formula, space group, functional, result
rhombohedral LaFeO3, R-3c, PET-OMat-S (machine-learned potential), "conventional cell volume (hexagonal axes, 30 atoms) 375.3 Å³"
Ni(VO)2(PO4)2, P21/c, r²SCAN+U, volume of the conventional unit cell (Z = 2) 339.0 Å³
V2Ti6K2O17, C2/m, PBE+U, unit cell volume (Z = 2) 731.2 Å³
Pt2MnAsF3, P-1, r²SCAN+rVV10, unit cell volume 646.4 Å³; number of formula units Z 6; volume per atom 15.39 Å³
Al4Si3O12, C2/m, DFT-r2SCAN, unit-cell volume (Z = 2) 335.2 Å³
Cu4CaBaO6, P2_1/m, DFT-PBEsol, unit-cell volume 332.2 Å³; number of atoms in the cell 24
AlGa2InS6, R3, MACE-MPA-0 (machine-learned potential), unit cell volume (hexagonal axes) 581.6 Å³; number of atoms in the cell 30
W8CaBa7O32, I-4, B3LYP, volume of the conventional unit cell 1637 Å³; number of formula units Z 2